PET-OMat-S (machine-learned potential) run on MnPt in Amm2 (remark: not the ground state) finished: unit cell volume (12 atoms) = 181.2 Å³, volume per atom = 15.10 Å³